First-principles data

Q: What does r²SCAN+rVV10 give for AuAlS2 [I-42d]?
A: The cell volume (Z = 4) is 329.3 Å³.

Task: estimate the PBE result for Al2SbAs [P-4m2].
Answer: cell volume 106.9 Å³ and number of formula units Z 1

Q: What does r2SCAN give for TaPtCu4 [F-43m]?
A: The unit cell volume (24 atoms) is 306.2 Å³.

Q: What does r²SCAN+rVV10 give for MgFeP8 [P-1]?
A: The volume of the conventional unit cell (Z = 1) is 164.1 Å³ and the volume per atom is 16.41 Å³.

Task: estimate the r2SCAN result for LiScO2 [R-3m].
Answer: cell volume (hexagonal axes) 121.4 Å³ and number of atoms in the cell 12

Task: estimate the PBEsol result for LiAgSiSSe2 [P21].
Answer: unit cell volume 262.8 Å³, number of formula units Z 2 and volume per atom 21.90 Å³

Q: What does rigid-ion Morse (force field) give for Ca2ZrSnO6 [Pmm2]?
A: The unit cell volume (10 atoms) is 136.5 Å³.

Q: What does PBE+D3(BJ) give for SiSe2 [Ibam]?
A: The unit cell volume is 323.6 Å³ and the number of formula units Z is 4.

Q: What does r2SCAN give for PbMgSSe [Pmm2]?
A: The volume of the unit cell is 121.7 Å³ and the number of formula units Z is 1.

Task: estimate the HSE03 result for Nb2TaTiSi2 [Immm].
Answer: unit-cell volume (Z = 2) 192.7 Å³

Q: What does PET-OMat-S (machine-learned potential) give for K2AgSbCl6 [Fm-3m]?
A: The unit cell volume (Z = 4) is 1224 Å³.

Task: estimate the r²SCAN+rVV10 result for InGaTe3 [P2_1/m].
Answer: unit cell volume (10 atoms) 340.7 Å³

Task: estimate the r2SCAN result for Y5NiZn4 [P4/mmm].
Answer: volume of the conventional unit cell 218.9 Å³, number of formula units Z 1 and volume per atom 21.89 Å³

Q: What does r2SCAN give for Ag2Au4Bi [Cmcm]?
A: The unit cell volume (Z = 4) is 551.0 Å³ and the volume per atom is 19.68 Å³.

Task: estimate the PBE result for Ag2CuMnO4 [P2/m].
Answer: volume of the conventional unit cell 98.96 Å³ and number of formula units Z 1

Q: What does SCAN give for In4AsSb3 [Amm2]?
A: The cell volume V (16 atoms) is 529.5 Å³.